With r²SCAN+rVV10 with HSE06 band edges, we obtain for the GeSe (001) [Pnma]/LuNiSb (110) [F-43m] heterojunction a valence offset (film less substrate) of -0.83 eV and a conduction offset (film less substrate) of 0.16 eV.
Calculations on the MgS (100) [Fm-3m]/CaNb2O6 (010) [Pbcn] heterojunction with r²SCAN+rVV10 with HSE06 band edges yield a valence offset (film less substrate) of 2.40 eV and a conduction offset (film less substrate) of 0.95 eV.
Calculations on Pmc21 AlInN2(100) [wurtzite (11-20)] on I41/a BaWO4(001) with r²SCAN+rVV10 with HSE06 band edges yield a valence offset (film less substrate) of 2.50 eV and a conduction offset (film less substrate) of -1.20 eV.
Calculations on the InSe (0001) [P6_3/mmc]/Ag3PSe4 (010) [Pmn2_1] heterojunction with r²SCAN+rVV10 with HSE06 band edges yield a valence offset (film less substrate) of 0.0178 eV and a conduction offset (film less substrate) of -0.188 eV.